Simulation summary

Calculations on RbPBr3 (P-1) with r2SCAN+rVV10 yield a rubidium electric field gradient (V_zz) of 4.08 ×10²¹ V/m², a η of the EFG at Rb of 0.28, a magnitude of the Rb quadrupole coupling constant of 13.2 MHz, a highest-frequency Rb NQR line of 6.67 MHz, a phosphorus electric field gradient (V_zz) of -13.0 ×10²¹ V/m² and a η of the EFG at P of 0.42.
Calculations on ordered K1.5Li0.5PdO3 (#12) with r²SCAN yield a lithium electric field gradient (V_zz) of 0.14 ×10²¹ V/m², a η of the EFG at Li of 0.12, a magnitude of the Li quadrupole coupling constant of 0.136 MHz and a highest-frequency Li NQR line of 0.068 MHz.